First-principles data

Ag2CdSnSe3S (Cm) | HSE06 + SOC | intrinsic electrical conductivity in the most conductive direction divided by the relaxation time at 600 K: 0.0016 ×10¹⁸ per Ω m s | intrinsic electrical conductivity in the most conductive direction divided by the relaxation time at 900 K: 0.041 ×10¹⁸ per Ω m s | undoped σ/τ along the second-best conducting axis at 600 K: 0.0012 ×10¹⁸ per Ω m s | undoped σ/τ along the second-best conducting axis at 900 K: 0.035 ×10¹⁸ per Ω m s | undoped conductivity-to-relaxation-time ratio in the third most conductive principal direction at 600 K: 0.0012 ×10¹⁸ per Ω m s | undoped conductivity-to-relaxation-time ratio in the third most conductive principal direction at 900 K: 0.034 ×10¹⁸ per Ω m s
BaSrAsCl (R3m) | r2SCAN+rVV10 | electron band mass: 0.47 mₑ
YCo2Ga2 (I4/mmm), (100) surface, 4.0 Å film | PBEsol+DMFT | largest long-lived d-shell local moment in the paramagnetic state: 0.376 μ_B | maximum equal-time d-shell moment: 1.444 μ_B | effective mass enhancement: 1.463
La3GdO (P4/mmm) | DFT-r2SCAN | bulk modulus K: 45 GPa
Ni3Rh (C2/m) | DFT-r2SCAN | average imaginary part of the interband relative permittivity (800–2500 nm): 55
ScMnZn11 (C2/m) | DFT-r2SCAN | ρ × λ (worst axis): 28.9 ×10⁻¹⁶ Ω m²
Mg5Au3In (P63/mcm) | DFT-r2SCAN | modulus of rigidity: 17.7 GPa | modulus of elasticity in tension: 49.0 GPa | transverse contraction ratio: 0.39 | ρ_calc: 8.05 g/cc | bulk modulus B: 71.6 GPa | universal elastic anisotropy (AU): 2.2
Cd7ZnTe8 (F-43m), Cd-site In, site 4a at 0 0 0, in the growth that favours it most | r2SCAN+rVV10 with HSE06 band edges (remark: further charges may be stable) | formation energy with the Fermi level at midgap: -0.04 eV
NiAs-type titanium monoselenide, +1% biaxial strain in the (11-20) plane | DFT-r2SCAN | a: 3.444 Å | c-axis length: 6.814 Å | ρ_calc: 6.077 g/cc | ⟨dNN⟩: 2.608 Å | shortest bond length from Ti to its first coordination sphere: 2.608 Å | longest Ti–X distance (X = first-shell neighbor): 2.618 Å [expt.: unstrained TiSe (NiAs type, P63/mmc): a = 3.566, c = 6.232 Å]
CdBeSe2 (Pmc21) | DFT-r2SCAN | maximum Pockels coefficient r_max: 2.34 pm/V | maximum electro-optic figure of merit n³r: 35.8 pm/V | max. EO figure of merit n³r/εr (εr parallel to the field): 3.77 pm/V
Sr4Ga(CN2)N3 (P21/c), (100) surface, ending in N over C, from the bulk band edges | DFT-r2SCAN | surface electron affinity: 3.17 eV
SrPb2Te3 (P-3m1) | rev-vdW-DF2 | formation energy from the elements: -0.91 eV atom⁻¹